crystal  space group  method  result
SnGeP2  I-42d  DFT (PBEsol)  volume of the unit cell 345.4 Å³; number of atoms in the cell 16; volume per atom 21.59 Å³
GeMg2O6Zr  Pmm2, no. 25  PBE+D3(BJ)  volume of the unit cell 128.6 Å³; number of atoms in the cell 10
AgTmTe2  P-3m1  r²SCAN+rVV10  volume of the unit cell (4 atoms) 111.4 Å³
hcp Li  P63/mmc  MEAM (force field)  volume of the unit cell 42.52 Å³; number of atoms in the cell 2; volume per atom 21.26 Å³